Calculated properties

Within r2SCAN, Ti2FeIr (space group P4/mmm) is found to have a net spin moment of 0.21 μ_B/atom.
Rb2ReH9 (space group P-62m) was studied in r2SCAN, where its bulk modulus B equals 17.4 GPa.
Within r2SCAN shifted to the HSE06 gap, IrBa$_3$O$_6$ (space group C2/m) is found to have a computed energy difference ΔE (absorption onset minus band gap) of 0.37 eV, an absorption threshold for vertical transitions at α = 10 μm⁻¹ of 2.42 eV, an α at 589 nm (direct transitions only) of 0.31 per μm and an ideal solar cell efficiency for a 0.5 μm thick absorber with direct absorption only of 14.9 %.
Within SevenNet-l3i5 (machine-learned potential), ZrTi2Si3 (space group I4/mmm) is found to have a lowest zone-center optical phonon frequency (negative if imaginary) of 62.16 cm-1.
Within HSE06, Cl on O's site next to La on Zr's site in monoclinic ZrO2 (space group P21/c) is found to have a (+4/+2) level relative to the valence band maximum of 0.50 eV, a (+4/+2) level's depth below the conduction band minimum of 4.70 eV, a (+2/0) level relative to the valence band maximum of 0.72 eV, a (+2/0) level's depth below the conduction band minimum of 4.49 eV, an acceptor ionization energy (0/-1) of 4.90 eV and a (0/-1) level's depth below the conduction band minimum of 0.30 eV.
Within r2SCAN+U, VS$_2$O$_8$ (space group P1) is found to have a S–O nearest-neighbor distance of 1.41 Å and a V–O nearest-neighbor distance of 1.82 Å.
wurtz-stannite GaCd$_2$AgS$_4$ was studied in r2SCAN + spin-orbit coupling, where its undoped electrical conductivity over relaxation time at 900 K equals 0.00039 ×10¹⁸ per Ω m s.
Bi$_2$AgRb$_5$ (space group P6$_3$/mmc) was studied in r2SCAN+rVV10, where its energy above the convex hull equals 18 meV atom⁻¹, its atomisation energy per atom equals 1.97 eV per atom, its crystallographic density D$_x$ equals 4.32 g/cm^3 and its heat of formation with spin-orbit effects included equals -0.416 eV per atom.
Within r2SCAN+rVV10 with HSE06 band edges, the RhSi(111) (P2$_1$3)/ZnO(0001)A (P6$_3$mc) interface (remark: this method failed a lab check: a barrier's change between two metals on one substrate) is found to have an electron injection barrier of -0.0621 eV and a hole injection barrier of 2.58 eV.
YNdBr$_3$ (space group C2/m) was studied in r2SCAN+rVV10, where its density of states effective mass for electrons equals 4.1 m₀, its effective density of states for electrons at T = 300 K equals 2.1e+20 per cm³, its energy separation to the next conduction band equals 0.02 eV, its hole effective mass m$_h$* equals 2.9 m₀, its density-of-states mass m$_d$* for holes equals 6.4 m₀ and its effective density of states for holes at T = 300 K equals 4.1e+20 per cm³.
Within r2SCAN, CoCeGe$_3$ (space group I4mm) is found to have an incompressibility of 102 GPa.
Within MACE-MPA-0+D3(BJ) (machine-learned potential), substitutional Li on the Cd site in rock-salt CdSe (on 1 of 16 sublattice sites) is found to have a substitutional energy of -0.60 eV.
When FeSi (P213) is measured, the thermal conductivity is 10.13 W/(m K) (293 K). Within r2SCAN, FeSi (space group Pm-3m) (at 300 K) (remark: metallic, and in good metals electrons carry most of the heat; the lattice part leaves out scattering by electrons, so may be too high) is found to have a Wiedemann–Franz estimate of κ$_e$ at T = 300 K of 59 W m⁻¹ K⁻¹, a lattice contribution to the thermal conductivity of 42 W m⁻¹ K⁻¹, a lattice thermal conductivity κ$_l$ in the absence of isotopic disorder of 45 W m⁻¹ K⁻¹, a phonon thermal conductivity for a grain size of 100 nm of 31 W m⁻¹ K⁻¹, a lattice heat diffusivity of 13 mm²/s, an isochoric heat capacity Cv of 3.38 MJ/(m³ K) and a heat-capacity-weighted anharmonic phonon linewidth as a percentage of frequency of 0.54.
Within r2SCAN, HfAl$_2$Sr$_3$O$_8$ (space group P$\bar{3}$m1) is found to have an elastic constant C$_{11}$ of 208 GPa, an elastic constant C$_{12}$ of 74.7 GPa, an elastic constant C$_{13}$ of 53.0 GPa, an elastic constant C$_{33}$ of 266 GPa, an elastic constant C$_{44}$ of 48.1 GPa and an elastic constant C$_{14}$ of -1.4 GPa.
PdMnCs$_2$Br$_6$ (space group Fm$\bar{3}$m) was studied in r2SCAN+U+rVV10, where its density of states effective mass for electrons equals 0.54 m₀, its effective density of states for electrons at T = 300 K equals 9.8e+18 per cm³, its energy separation to the next conduction band of the same spin equals 1.59 eV, its ΔE from CBM to opposite-spin CBM equals 3.23 eV, its hole effective mass m$_h$* equals 1.4 m₀ and its density-of-states mass m$_d$* for holes equals 5.2 m₀.
Ra$_2$CmSbO$_6$ (space group Fm$\bar{3}$m) was studied in r2SCAN, where its mean atomic volume equals 16.1 Å³/atom.
Within HSE06 + spin-orbit coupling, electron carriers in GaZn$_3$B$_6$PO$_{12}$ (space group R3m) is found to have a peak τ-scaled power factor σS²/τ at 300 K of 3.1 ×10¹⁰ W/(m K² s), a peak τ-scaled power factor σS²/τ at 600 K of 8.3 ×10¹⁰ W/(m K² s) and a peak τ-scaled power factor σS²/τ at 900 K of 16 ×10¹⁰ W/(m K² s).
Within r2SCAN+U, AgNiF6 (space group P21/c) (remark: without LO-TO splitting) is found to have a top zone-centre optical mode of 551 cm-1.
MoK$_2$O$_4$ (space group C2/m) was studied in r2SCAN, where its Mo–O nearest-neighbor distance equals 1.77 Å and its K–O nearest-neighbor distance equals 2.67 Å.
Within optB88-vdW, Ag$_2$Mn (space group P4/nmm) (constrained to the TiAg$_2$ lattice) is found to have an electronic DOS in a window of about ±0.2 eV centered on the Fermi energy of 0.448 states/eV per atom, an electron spin polarization in an energy window around E$_F$ of -10.51 % and a maximum spin magnetic moment on a single atom of 3.374 μB.
C5H11NO5S (space group P-1) was studied in r2SCAN+rVV10, where its E$_{form}$ equals -0.48 eV per atom.
CoSn2 (space group I4/mcm) (+1.6% biaxial strain in the (100) plane, other dimensions held) was studied in PBEsol, where its computed E$_g$ equals 0.00 eV.
Within PBE+D3, Mn$_{15}$Si$_{26}$ (space group I$\bar{4}$2d) is found to have a spin moment at the Mn site of 0.00 μB.
Within MACE-MPA-0 (machine-learned potential), RhBaPO$_6$ (space group P$\bar{3}$1c) is found to have a c$_{44}$ of 28.67 GPa, a Poisson's ratio (Voigt–Reuss–Hill average) of 0.335, a longitudinal sound speed in the polycrystalline material of 5.836 km s⁻¹, an aggregate shear-wave velocity V$_S$ of 2.907 km s⁻¹ and a Debye temperature Θ$_D$ from the average sound velocity of 401.1 K.
Within LDA, ZnHgSSe (space group R3m) ((0001) in-plane biaxial strain of -3%) (remark: without LO-TO splitting) is found to have a top zone-centre optical mode of 292 cm-1.
Within r2SCAN+rVV10, a-Sn-Ga-Zr-O (cation ratio Sn:Ga:Zr = 73:21:6) (remark: a learned potential made the glass; this method failed its lab check; its conductivities tend to be low) is found to have a κ$_{AF}$(100 K) of 0.457 W m⁻¹ K⁻¹, a κ$_{AF}$(150 K) of 0.621 W m⁻¹ K⁻¹, a κ$_{AF}$(200 K) of 0.735 W m⁻¹ K⁻¹, a κ$_{AF}$(250 K) of 0.816 W m⁻¹ K⁻¹, a κ$_{AF}$(400 K) of 0.945 W m⁻¹ K⁻¹ and a κ$_{AF}$(500 K) of 0.984 W m⁻¹ K⁻¹.
Pt2SeS (space group P-4m2) was studied in HSE06 + spin-orbit coupling, where its Seebeck tensor component S$_{aa}$ at 900 K without doping equals -82 uV/K and its intrinsic S$_{cc}$(900 K) equals -259 uV/K.
laihunite (Fe$_3$Si$_2$O$_8$) (T = 600 K) was studied in r2SCAN+U, where its lattice contribution to the thermal conductivity equals 3.7 W m⁻¹ K⁻¹, its lattice thermal conductivity κ$_l$ in the absence of isotopic disorder equals 3.7 W m⁻¹ K⁻¹, its phonon thermal conductivity for a grain size of 100 nm equals 3.1 W m⁻¹ K⁻¹, its lattice heat diffusivity equals 1.1 mm²/s, its isochoric heat capacity Cv equals 3.35 MJ/(m³ K) and its heat-capacity-weighted anharmonic phonon linewidth as a percentage of frequency equals 3.8.
Within r2SCAN shifted to the HSE06 gap, ZrCuNaSe$_2$S (space group Cmcm) is found to have a long-wavelength index of refraction of 2.98, an ε$_∞$ of 8.89, a refractive index n (λ = 589 nm) of 3.39, a long-wavelength birefringence of 0.522, a birefringence at 589 nm of 0.894 and an absorption threshold for vertical transitions at α = 1 μm⁻¹ of 1.17 eV.
Within r2SCAN, CaBa$_3$ (space group Immm) is found to have a net spin moment of 0.00 μ_B/atom.
Within r2SCAN, La3CdAlS7 (space group P63) (remark: signs depend on the cell's orientation) is found to have a piezo constant e14 of -0.01 C m⁻², a piezo constant e15 of 0.09 C m⁻², a piezo constant e31 of 0.04 C m⁻² and a piezo constant e33 of -1.65 C m⁻².
AuSrO$_2$ (space group R$\bar{3}$m) was studied in LDA, where its E$_{form}$ equals -1.61 eV per atom.